DFT results

At the r2SCAN shifted to the HSE06 gap level, MnTiVSe₄ in Cm, #8 shows a calculated blueshift of the absorption onset from the bandgap of 0.16 eV, a photon energy hν at the 10 per micron onset of direct absorption of 1.08 eV, a direct optical absorption coefficient α at λ = 589 nm of 39 per μm and a η_max of an ideal 0.5 μm thick solar cell (direct transitions only) of 25.0 %.
According to r2SCAN+rVV10, Na2MgSnSe4 in C2 has a volume of 25.9 Å^3/atom.
According to r2SCAN+rVV10, C₁₆H₁₅Br₃S₂ in P1̄, #2 has a me* (DOS) of 4.7 m₀, an electron effective density of states (Nc) at 300 K of 2.6e+20 cm⁻³, a splitting between the lowest and second-lowest conduction bands of 0.01 eV, a hole effective mass of 2.7 m₀, a m*_DOS,h of 3.4 m₀ and a Nv at 300 K of 1.6e+20 cm⁻³.
According to r2SCAN+U shifted to the HSE06 gap, Fe₂ScSnO₆ in P1, #1 has a calculated blueshift of the absorption onset from the bandgap of 1.44 eV, a photon energy hν at the 10 per micron onset of direct absorption of 3.35 eV, a direct optical absorption coefficient α at λ = 589 nm of 0.00 per μm and a η_max of an ideal 0.5 μm thick solar cell (direct transitions only) of 1.7 %.
According to HSE06 hybrid DFT, a chemically disordered alloy of Ti₀.₃₅₉Zr₀.₆₄₁S₂ in P3̄m1, #164 has a calculated bandgap energy of 1.28 eV.
According to HSE06 hybrid DFT, Ca₃Ga₂P₄ in C2/c, #15 has a calculated min. direct gap of 1.793 eV.
According to r2SCAN meta-GGA, LaMgGeSi in I4₁/amd, #141 has a Drude plasma energy ħΩ_p of 3.07 eV, a root mean square (RMS) electron velocity on the Fermi surface of 6.36 ×10⁵ m/s, an electrical resistivity times electron MFP of 34.7 ×10⁻¹⁶ Ω m², a lowest plasma frequency ωp of 2.20 eV, a ħω_p (max) of 3.42 eV and a product of bulk resistivity and mean free path (ρ0λ) along the optimal axis of 28.8 ×10⁻¹⁶ Ω m².
At the r2SCAN meta-GGA level, Mg16ZrAl12 in R3m shows a bulk modulus K of 58 GPa.
At the r2SCAN meta-GGA level, YScAl₄ in F4̄3m, #216 shows an imaginary dielectric function ε2 (interband only) at 0.5 eV of 51, an imaginary dielectric function ε2 (interband only) at 0.75 eV of 26, an imaginary dielectric function ε2 (interband only) at 1 eV of 23, an imaginary dielectric function ε2 (interband only) at 1.25 eV of 26, an imaginary dielectric function ε2 (interband only) at 1.5 eV of 31 and an imaginary dielectric function ε2 (interband only) at 2 eV of 39.
According to r2SCAN+rVV10, C22H24Cd2N6O14 in P-1 has a number of 2p electrons per carbon atom in filled states of 2.6, a C 2p-band center vs. VBM (occupied states) of -5.29 eV, a number of 2p electrons per oxygen atom in filled states of 4.8 and an O 2p-band center vs. VBM (occupied states) of -3.71 eV.
According to r2SCAN+U, NaMnAlF₆ in P3̄1c, #163 has an average Na Bader charge of 0.90 e, an average Mn Bader charge of 1.69 e, an average Al Bader charge of 2.64 e and an average F Bader charge of -0.87 e.
According to optB88-vdW, SnBiTe₃ in P2₁/m, #11 has an E_form of -0.19 eV/atom.
According to r2SCAN+rVV10, Y₆ZnBi₂ in P6̄2m, #189 has a NN Y–Zn separation of 2.93 angstrom and a NN Y–Bi separation of 3.22 angstrom.
According to HSE06 hybrid DFT, NaAgO₂ in Pmmm, #47 has a calculated min. direct gap of 2.435 eV and a directionally averaged hole effective mass (harmonic mean) of 1.798 m₀.
According to r2SCAN meta-GGA, TbNiIn₂ in Cmcm, #63 has a lattice vibrational free energy at 50 K of 22 meV atom⁻¹, a lattice vibrational free energy at 100 K of 16 meV atom⁻¹, a lattice vibrational free energy at 200 K of -9 meV atom⁻¹, a lattice vibrational free energy at 298 K of -45 meV atom⁻¹, a lattice vibrational free energy at 600 K of -202 meV atom⁻¹ and a lattice vibrational free energy at 1000 K of -469 meV atom⁻¹.
According to r2SCAN meta-GGA, Fr₂Pb₃O₆ in C2/m, #12 has a volume of 20.9 Å^3/atom.
At the r2SCAN+rVV10 level, the Mössbauer hyperfine parameters of 119Sn in In₂ThSnTe₄ in P2/m, #10 shows a δ(Sn) relative to CaSnO₃ or SnO₂ of 3.64 mm/s, a quadrupole splitting ΔEQ of Sn of -0.36 mm/s, a principal component of the electric field gradient at the tin site of 4.36 ×10²¹ V/m² and a η of the EFG at Sn of 0.17.
According to r2SCAN meta-GGA, LaZn₂As₂ in P3̄m1, #164 has a product of resistivity and electron mean free path along the least favourable axis of 125 ×10⁻¹⁶ Ω m².
According to GGA-PBEsol, PtAu₂ in P3̄m1, #164 has a lowest zone-centre optic mode frequency (negative when imaginary) of 55.39 cm^-1.
According to HSE06+SOC, the AlGaAs (Al fraction 0.875)–GaAsP (P fraction 0.5) heterointerface, pseudomorphic on GaAs(001) has a conduction band offset ΔEc (positive if lower in Al₀.₈₇₅Ga₀.₁₂₅As) of 0.132 eV, a valence band offset ΔEv (positive if lower in GaAs₀.₅P₀.₅) of -0.362 eV, a calculated energy gap of Al₀.₈₇₅Ga₀.₁₂₅As of 1.96 eV and a calculated energy gap of GaAs₀.₅P₀.₅ of 1.73 eV.
According to r2SCAN meta-GGA, ScTaC₂ in R3̄m, #166 has a shear modulus G of 189 GPa, a modulus of elasticity in tension of 450 GPa, a negative ratio of transverse to axial strain of 0.19, a ρ_calc of 8.87 g/cc, a bulk modulus of elasticity of 244 GPa and a universal anisotropy of 0.03.
According to r2SCAN+rVV10, TlSb₃S₅ in P2₁/c, #14 has a NN Sb–S separation of 2.44 angstrom and a NN Tl–S separation of 3.04 angstrom.
According to r2SCAN meta-GGA, CaIr₂Zn₃ in Cmcm, #63 has a spectral extent of optical hyperbolicity of 0.00 eV and a mean interband ε″ (800–2500 nm) of 28.
At the HSE06 hybrid DFT level, SnGe₂Si₂ in C2, #5 shows a calculated minimum vertical gap between the valence and conduction bands of 1.65 eV and a calculated band gap including spin-orbit coupling of 0.91 eV.
At the HSEsol level, TaNb₃As₄Se₄ in C2, #5 (at 5 GPa) shows a calculated bandgap energy of 0.00 eV.
According to r2SCAN meta-GGA, V₃AsO₉ in Cc, #9 has an effective mass of electrons of 2.40 m₀.
At the r2SCAN+U level, Ca₂CoTiO₆ in P2₁/c, #14 shows a ratio of bulk modulus to shear modulus of 1.90, a vl of 8.55 km s⁻¹, a transverse elastic wave velocity vt of 4.76 km s⁻¹, an average sound velocity of 5.30 km s⁻¹, a Debye characteristic temperature of 719 K and a theoretical minimum κL of 2.1 W/m·K.
According to r2SCAN meta-GGA, LaRhPdSn₂ in P2₁/m, #11 has a La 5d projected DOS at the Fermi level (states/eV per La atom) of 0.77, a La 4f projected DOS at the Fermi level (states/eV per La atom) of 0.090, a Rh 4d projected DOS at the Fermi level (states/eV per Rh atom) of 0.48, a Pd 4d projected DOS at the Fermi level (states/eV per Pd atom) of 0.26, a Sn 5s projected DOS at the Fermi level (states/eV per Sn atom) of 0.045 and a Sn 5p projected DOS at the Fermi level (states/eV per Sn atom) of 0.47.
According to r2SCAN with HSE06's shift, Se₀.₉₄As₀.₀₆ glass (remark: a learned potential made the glass; this method failed a lab check: Tauc gap, between like materials) has a calculated band gap energy by the Tauc method of 1.449 eV.
At the r2SCAN+rVV10 level, Tl₃CeSb₂Se₆ in C2/m, #12 shows an energy above the convex hull of 8 meV atom⁻¹, a cohesive energy (E_coh) of 3.54 eV/atom, a ρ_calc of 6.97 g/cc and a ΔHf (incl. SOC) of -0.743 eV/atom.
At the r2SCAN meta-GGA level, Ba2TlBi2 in Immm shows a maximum local moment m_max of 0.17 μ_B, a magnetization of 0.00 T, an absolute spin polarisation at the Fermi level of 0.00 % and an E(lowest non-FM order) − E(FM) of -9 meV per magnetic atom.
According to GGA-PBEsol, the (110) facet of MgNiN in P4/mmm, #123 (d_slab = 6.6 Å) has a surface energy γ of 0.86 J m⁻².